DFT results

According to r2SCAN+rVV10, a random solid solution of Pb₀.₃₆₄Mg₀.₆₃₆S in Fm3̄m has an average lead–sulfur nearest-neighbour (NN) separation of 2.90 Å and an average magnesium–sulfur nearest-neighbour (NN) separation of 2.69 Å.

According to DFT (r2SCAN), a random solid solution of Lu₀.₇₅Bi₀.₂₅VO₄ in I4₁/a has an average lutetium–oxygen nearest-neighbour (NN) separation of 2.33 Å and an average bismuth–oxygen nearest-neighbour (NN) separation of 2.42 Å.